[r2SCAN + SOC] cubic double perovskite AgBr6CrCs2: silver orbital moment m_orb for S ∥ c = 0.003 μ_B, chromium orbital moment m_orb for S ∥ c = 0.009 μ_B, orbital contribution to the Ag magnetic moment with spins oriented along the a axis = 0.000 μ_B, orbital contribution to the Cr magnetic moment with spins oriented along the a axis = 0.009 μ_B
[r2SCAN] LaMgO6SrTa (Pc): convex hull distance ΔE_hull = 0.0 meV per atom, cohesive energy Ec = 6.65 eV atom⁻¹, ρ_calc = 6.90 g/cm³, heat of formation with spin-orbit effects included = -3.402 eV atom⁻¹
[r2SCAN] NdRh2Pd4InB (P4mm), (100) surface: specific surface energy = 1.62 J/m2
[r2SCAN+rVV10] AsBaLi (P-6m2), evaluated at temperature T = 300 K: frequency at which the normalised accumulated lattice thermal conductivity reaches 50% = 62 cm-1, frequency at which the normalised accumulated lattice thermal conductivity reaches 90% = 109 cm-1
[r2SCAN] Ba2SrCl6 (P-62m): orientationally averaged effective hole mass (harmonic average) = 1.283 m_0
[r2SCAN+rVV10] AsCl6CsPb (P312): number of electrons in occupied 5p states per Cs atom = 6.0, centre of gravity of the occupied Cs 5p states with respect to the top of the valence band = -6.52 eV, number of electrons in occupied 6s states per Pb atom = 2.0, centre of gravity of the occupied Pb 6s states with respect to the top of the valence band = -5.76 eV, number of electrons in occupied 6p states per Pb atom = 1.2, number of electrons in occupied 4s states per As atom = 2.0
[r2SCAN] O5V2 (Cc): powder d_eff = 15.1 pm/V, largest nonlinear optical coefficient d with fundamental and second harmonic polarised in the same direction = 25.7 pm/V, Miller's delta = 0.204 pm/V
[r2SCAN] Tb2OSeF2 (P63/m): mean longitudinal optical phonon energy = 45 meV
[HSE06] Cd2O8Zr3 (C2/m): computed bandgap = 4.81 eV
[r2SCAN] Y5ZnS4 (I4/m): interband contribution to ε2 at 0.5 eV = 31, interband contribution to ε2 at 0.75 eV = 31, interband contribution to ε2 at 1 eV = 27, interband contribution to ε2 at 1.25 eV = 23, interband contribution to ε2 at 1.5 eV = 20, interband contribution to ε2 at 2 eV = 9.8
[r2SCAN + SOC] Bi2O9Se3 (P21/c), hole transport (remark: The holes are so heavy that they may hop rather than move in bands, which the calculation assumes): thermoelectric power at 600 K and a carrier density of 1e+18 cm⁻³ = 771 uV/K, thermoelectric power at 600 K and a carrier density of 1e+19 cm⁻³ = 573 uV/K, thermoelectric power at 600 K and a carrier density of 1e+20 cm⁻³ = 374 uV/K, thermoelectric power at 600 K and a carrier density of 1e+21 cm⁻³ = 176 uV/K
[r2SCAN] VPdPt (Imm2): absolute value of the spin moment μS at the V site (SOC included) = 1.30 μ_B
[r2SCAN] Sc5Ni4Pd (P4/mmm): PDOS(EF) of scandium 3d orbitals per eV per atom of Sc = 0.55, PDOS(EF) of nickel 3d orbitals per eV per atom of Ni = 0.46, PDOS(EF) of palladium 4d orbitals per eV per atom of Pd = 0.16
[r2SCAN with HSE06 band edges] CdZnS2 (Pna21), Ni on Zn's site: ZPL position for electron capture by a center of charge +1 = 2.12 eV, dFC (electron capture, initial charge state +1) = 0.30 eV, avg. phonon energy (e⁻ capture at q = +1) = 31 meV, lower-bound Huang-Rhys factor for capture of an electron by the defect with charge +1 = 9.7, classical barrier height Eb for radiationless electron capture at defect charge +1 = 2.75 eV, emission peak energy for radiative electron capture in charge state +1 = 1.82 eV
[r2SCAN+rVV10] C12H14AgN3O3S (Pc): bulk elastic modulus = 21 GPa
[r2SCAN+U+rVV10] Br6Na2TiTl (P1): mean Ti spin moment together with the spin it induces in its surroundings = 1 μ_B